First-principles data

r2SCAN+U+rVV10 shifted to the HSE06 gap gives Rb$_2$MnGeBr$_6$ in Fm$\bar{3}$m a static refractive index n(0) of 2.07, an ion-clamped dielectric constant of 4.27, an index of refraction n for 589 nm light of 2.19, an Abbe number (ν$_d$) of 10, a direct absorption edge (α = 1 μm⁻¹) of 3.09 eV and a calculated energy difference ΔE (absorption onset minus band gap) of 0.33 eV.